When Ca4Ti4O11 (P1) is calculated with HSE06, the max. abs. magnetic moment per Ti atom (within atomic spheres) is 0.69 μ_B.
When Ca$_{3}$Au$_{4}$Sb$_{2}$ (C2/m, monoclinic) is calculated with r2SCAN, the Drude plasma energy ħΩ_p is 3.43 eV, the Fermi-surface rms average of v$_{F}$ is 7.01 ×10⁵ m/s, the ρ$_{0λ}$ product is 31.1 ×10⁻¹⁶ Ω m², the ħω_p,min is 0.85 eV, the maximum plasma frequency is 4.46 eV and the ρ × λ (best axis) is 19.2 ×10⁻¹⁶ Ω m².
We ran r2SCAN on LaPtZnGe2 (I-4m2) and found that its real part of the dielectric function at 633 nm is 2.0 and its ε″(633 nm) is 18.
We ran PBEsol on CaMgNi$_{4}$ (F$\bar{4}$3m, cubic) and found that its formation enthalpy is -0.2 eV per atom.
When interstitial O in tetragonal LaOF (P4/nmm) (in the growth that favours it most) is calculated with r2SCAN with HSE06 band edges (remark: further charges may be stable), the formation energy in the +2 charge state with the Fermi level at the valence band maximum is 0.20 eV, the formation energy in the +1 charge state with the Fermi level at the valence band maximum is 1.19 eV and the formation energy in the 0 charge state with the Fermi level at the valence band maximum is 2.14 eV.
We ran r2SCAN+rVV10 on rubidium silver niobium selenide (Rb2AgNbSe4) (No. 70) and found that its minimum niobium–selenium bond distance d$_{min}$ is 2.42 Å, its minimum silver–selenium bond distance d$_{min}$ is 2.63 Å and its minimum rubidium–selenium bond distance d$_{min}$ is 3.51 Å.
We ran r2SCAN on YTi$_{2}$Pt$_{9}$ (P4/mmm, tetragonal) and found that its Drude plasma energy ħΩ_p is 2.76 eV, its Fermi-surface rms average of v$_{F}$ is 3.84 ×10⁵ m/s, its ρ$_{0λ}$ product is 27.6 ×10⁻¹⁶ Ω m², its ħω_p,min is 2.41 eV, its maximum plasma frequency is 2.92 eV and its ρ × λ (best axis) is 25.3 ×10⁻¹⁶ Ω m².
When CsRbPbSn (C2/c, monoclinic) is calculated with r2SCAN+rVV10, the formation enthalpy is -0.4 eV per atom.
When Ba$_{7}$Nb(BO$_{3}$)$_{6}$ (R$\bar{3}$, rhombohedral) (temp. 300 K) is calculated with r2SCAN, the median mean free path of heat carriers is 13 nm, the median heat-carrier speed is 2.0 km s⁻¹ and the thermal-conductivity-weighted median phonon lifetime is 5.3 ps.
We ran r2SCAN+rVV10 on a WC(10$\bar{1}$0) (P$\bar{6}$m2)/GaGeTe(0001) (R$\bar{3}$m) stack (remark: this method failed a lab check: work of separation) and found that its work of separation (WoS) is 0.35 J m⁻².
We ran r2SCAN+U on BaCr$_{2}$(SeO$_{3}$)$_{4}$ (P$\bar{1}$, triclinic) and found that its slope of E$_{g}$ versus pressure is 17.2 meV/GPa, its calculated slope of E$_{g}$ versus the natural logarithm of volume is -0.89 eV, its calculated rate of change of the minimum vertical gap with the natural logarithm of volume is -1.59 eV, its normalized volume derivative of the magnetic moment, (V/M)(dM/dV) is 0.07 and its hydrostatic bulk modulus is 52.1 GPa.
We ran r2SCAN+rVV10 shifted to the HSE06 gap on BaGd$_{2}$S$_{4}$ (Pnma, orthorhombic) and found that its refractive index at 589 nm for light polarized along a is 2.47, its refractive index at 589 nm for light polarized along b is 2.53 and its refractive index at 589 nm for light polarized along c is 2.52.
We ran r2SCAN+rVV10 on Ca$_{2}$MnTe$_{3}$ (Cmcm, orthorhombic) (remark: has imaginary modes; without LO-TO splitting) and found that its highest-frequency Γ mode without LO–TO splitting is 225 cm^-1.
When Zn$_{2}$BeO$_{3}$ (Imm2, orthorhombic) is calculated with r2SCAN, the index of refraction for a-polarized light is 1.930, the refractive index for light polarized along the b axis is 1.944 and the n$_{c}$ is 1.949.
When LiNaAl$_{2}$Se$_{4}$ (Pmm2, orthorhombic) is calculated with LDA (remark: doubtful: it includes the strain energy of another functional's geometry), the ΔE relative to the I$\bar{4}$2m configuration is -1.246 meV/atom.
We ran r2SCAN+rVV10 on W$_{2}$Sn$_{3}$Se$_{10}$ (C2/m, monoclinic) and found that its density is 6.789 g/cm3, its mean nearest-neighbour distance is 2.583 Å, its length of lattice vector a is 34.03 Å, its cell parameter along the b axis is 3.641 Å, its length of lattice vector c is 5.980 Å and its conventional unit-cell parameter β is 92.22 °.